cubic silver trifluoride in Im3̄, neutral Cu interstitial (Cuᵢ), supercell size: 32 atoms / DFT (r2SCAN) / largest shift of a host atom: 1.667 Å
trigonal CoNiCuAl₂ in P3m1, neutral Co self-interstitial (Coᵢ), supercell size: 30 atoms / DFT (r2SCAN) / largest shift of a host atom: 0.241 Å
La2Co2GeSi in P4mm, neutral Ge interstitial, 24-atom cell / DFT-PBEsol / largest shift of a host atom: 0.982 Å